Calculated properties

Task: estimate the r2SCAN result for tetragonal Mg₂CdZnS₄ (space group I4̄2m, #121).
Answer: m*_DOS (electrons) 0.24 m₀, effective density of states for electrons at T = 300 K 2.9e+18 cm^-3, splitting between the lowest and second-lowest conduction bands 1.09 eV, hole effective mass mh* 1.2 m₀, valence band DOS mass 2.8 m₀ and valence band effective density of states Nv at 300 K 1.1e+20 cm^-3

Q: What does r2SCAN give for monoclinic Cu₂CdGeSe₂S₂ (space group C2, #5)?
A: The m*_DOS (electrons) is 0.095 m₀, the effective density of states for electrons at T = 300 K is 7.4e+17 cm^-3, the splitting between the lowest and second-lowest conduction bands is 1.57 eV, the hole effective mass mh* is 0.80 m₀, the valence band DOS mass is 1.4 m₀ and the valence band effective density of states Nv at 300 K is 4.2e+19 cm^-3.